- C₁₅H₁₅MnN₄O₅ in P-1: r2SCAN+rVV10 shifted to the HSE06 gap n_∞ 1.75, electronic contribution to the dielectric constant 3.06, 589 nm refractive index 1.79, static electronic birefringence 0.136, double refraction for 589 nm light 0.146, constringence 27